{"compound": "C", "space_group": "Fd-3m", "system": "Al on C's site next to O on C's site", "method": "HSE", "remark": "shallow levels aren't counted", "highest stable charge state q_max [e]": 1, "lowest stable charge state q_min [e]": -2}
{"compound": "alpha-gallium nitride", "system": "interstitial Be next to a P-on-N substitution", "method": "HSE", "remark": "shallow levels aren't counted", "highest stable charge state q_max [e]": 2}
{"compound": "molybdenite (molybdenum disulfide)", "space_group": "P63/mmc", "system": "Cl-on-S substitution next to a C-on-S substitution", "method": "HSE", "remark": "shallow levels aren't counted", "highest stable charge state q_max [e]": 1, "lowest stable charge state q_min [e]": -1}
{"compound": "c-boron nitride", "system": "O-on-N substitution next to a C-on-N substitution", "method": "HSE", "remark": "shallow levels aren't counted", "highest stable charge state q_max [e]": 1, "lowest stable charge state q_min [e]": 0}
{"compound": "hafnium silicate", "space_group": "I41/amd", "system": "Hf vacancy next to a Si-on-Hf antisite", "method": "HSE", "remark": "the host may rearrange around Si_Hf–v_Hf(+3); shallow levels aren't counted", "highest stable charge state q_max [e]": 3}
{"compound": "rutile titanium dioxide", "space_group": "P42/mnm", "system": "Nb-on-Ti substitution", "method": "HSE", "remark": "sensitive to the host's soft mode; shallow levels aren't counted", "highest stable charge state q_max [e]": 1, "lowest stable charge state q_min [e]": 0}
{"compound": "2H-tungsten disulfide", "space_group": "P63/mmc", "system": "C-on-S substitution", "method": "HSE", "remark": "shallow levels aren't counted", "highest stable charge state q_max [e]": 0, "lowest stable charge state q_min [e]": -2}